First-principles data

Compound & Symmetry & System & Theory & Result \\
\hline
CaScSb2 & I4/mmm & +1.2% biaxial strain in the (001) plane & DFT (PBEsol) & average DOS within approximately ±0.2 eV of the Fermi level 0.751 states/eV per atom; energy relative to the unstrained structure 1.883 meV per atom; ⟨σ∥⟩ (tension positive) 1.069 GPa \\
Sc₃Rh & Pnma, No. 62 & (100) facet, film thickness 9.8 Å & DFT (PBEsol) & average DOS within approximately ±0.2 eV of the Fermi level 1.551 states/eV per atom \\
LaPt & Fm-3m & (110) surface, 16.8 Å film & sX-LDA & average DOS within approximately ±0.2 eV of the Fermi level 0.565 states/eV per atom \\
MoP₂ & C2/m, No. 12 & under 3 GPa & DFT (PBEsol) & average DOS within approximately ±0.2 eV of the Fermi level 0.212 states/eV per atom \\